{"compound": "fcc copper", "system": "+2.25% biaxial strain parallel to (001), zero out-of-plane strain", "method": "DFT (PBE)", "bulk resistivity × MFP, basal plane [10⁻¹⁶ Ω m²]": 6.949, "c-axis resistivity scaling figure of merit (ρ0λ) [10⁻¹⁶ Ω m²]": 7.038, "strain energy [meV per atom]": 10.11, "average of the two in-plane principal stresses (tension taken as positive) [GPa]": 5.716}